Simulation summary

At the r²SCAN level, Zr2Ta3Mo in R-3m (remark: metallic, and in good metals electrons carry most of the heat) shows a bulk/shear modulus ratio of 3.28, a longitudinal wave velocity of 4.52 km/s, a S-wave velocity V_S of 2.10 km/s, a mean sound velocity v_m of 2.37 km/s, a T_D of 261 K and a minimum lattice thermal conductivity κ_min of 0.67 W/m-K.
At the PBEsol level, Y3Ta2N5O2 in No. 139 (at 15 GPa) shows a computed smallest direct gap of 0.247 eV.
According to PET-MAD-S 1.6 (machine-learned potential), Mg2GeSe4 in No. 227 (at 1.5 GPa) has an average volume per atom of 22 Å³ per atom.
At the WC level, Li3Cu in Fm-3m shows a softest optical mode frequency at q = 0 (negative if unstable) of 172.7 cm-1.
According to r²SCAN, V12CrAl3 in No. 47 has a ρ of 5.70 g/cm3.
At the r2SCAN+rVV10 level, Ga2S3 in No. 36 (no spin) shows a ρ of 3.63 g/cm3 and an energy of cohesion of 3.86 eV atom⁻¹. Experimentally, Ga2S3 (Cc) has a density of 3.7 g/cm³ and a cohesive energy of 3.92 eV per atom (heats of formation).
At the r²SCAN level, Zr2TiZn2 in Cmmm shows a largest on-site spin moment (sphere-integrated) of 1.20 Bohr magnetons.
According to HSE06, O on the N site in C12H16CaK2N12O16 in No. 12 (site 4g at 0 0.15 0) has a transition level ε(+1/-1) measured from the VBM of 4.24 eV and a transition level ε(+1/-1) measured down from the CBM of 1.96 eV.
At the GW (G0W0 from PBE) level, CdHfO3 in No. 148 (at 6 GPa) shows a computed band gap E_g of 4.5 eV.
At the r²SCAN level, CuNb13O33 in No. 12 shows an electron effective mass along b of 0.45 m_e and a m_e*[001] of 0.99 m_e.
According to r²SCAN, Ag2PtF6 in No. 136 (remark: has imaginary modes) has a frequency of the most unstable phonon mode of -34 cm-1, a max. phonon frequency of 573 cm-1 and a frequency of the uppermost LO branch as q → 0 of 572 cm-1.
At the r²SCAN level, HfRuB4 in No. 65 shows an ω_p of 4.18 eV, a root-mean-square Fermi velocity of 5.13 ×10⁵ m/s, a bulk resistivity × electron mean free path of 15.8 ×10⁻¹⁶ Ω m², a ħω_p,min of 3.76 eV, a largest principal plasma frequency of 4.91 eV and a resistivity scaling figure of merit ρλ for the best axis of 11.9 ×10⁻¹⁶ Ω m².
According to r²SCAN, SrGe3S4 in No. 6 (remark: signs depend on the cell's orientation) has an optical-phonon contribution to the Pockels tensor element r33 of 8.01 pm/V, an optical-phonon contribution to the Pockels tensor element r62 of -5.17 pm/V, an optical-phonon contribution to the Pockels tensor element r23 of -4.67 pm/V, an optical-phonon contribution to the Pockels tensor element r53 of -3.72 pm/V, an optical-phonon contribution to the Pockels tensor element r31 of -2.48 pm/V and an optical-phonon contribution to the Pockels tensor element r51 of 1.61 pm/V.
According to a learned potential, Si0.78Al0.17Ta0.05O1.94 glass has a mass density of 2.510 g/cm3, an atom density of 66.675 atoms/nm³ and an average cation coordination number of 4.059.
At the r²SCAN level, CaCuO(AsO4) in No. 19 shows an average volume per atom of 13 Å³ per atom.
According to r²SCAN, Na2LiAlH6 in Fm-3m has a bandgap pressure coefficient α_P of 97.9 meV/GPa, a computed dE_g/d ln V of -3.62 eV, a computed hydrostatic deformation potential of the lowest direct gap (dE/d ln V) of -0.12 eV and a bulk modulus B of 37.0 GPa.